- K2CaTiS4 (space group P2/m, monoclinic): vdW-DF2 (remark: without LO-TO splitting) highest optical phonon frequency at Γ 285 cm-1
- Mg2ZnSeS2 (space group Cmc21, orthorhombic), n-type conduction: HSE06 with spin–orbit coupling thermoelectric power (TEP) at 300 K with doping of 1e+18 per cubic centimetre -304 μV K⁻¹, thermoelectric power (TEP) at 300 K with doping of 1e+19 per cubic centimetre -128 μV K⁻¹, thermoelectric power (TEP) at 300 K with doping of 1e+20 per cubic centimetre -33 μV K⁻¹
- Fe5Co4Ge (space group C2/m, monoclinic): r²SCAN density of electronic states at εF 0.30 per eV per atom
- CaIrGaSn (space group C2/m, monoclinic): r²SCAN elastic constant C46 3.8 GPa